Calculated properties

NiPdSi₂ (Pmc2₁) / r2SCAN+rVV10, for the best-conducting or the mean polarisation (remark: above a zero of ε1 at 1.45 eV that is too damped to count) / energy of the lowest plasmon for the best-conducting or the mean polarisation 20.02 eV
Tb6Ni2Hg (Immm) / r2SCAN, for the best-conducting or the mean polarisation (remark: above a zero of ε1 at 0.39 eV that is too damped to count) / energy of the lowest plasmon for the best-conducting or the mean polarisation 12.97 eV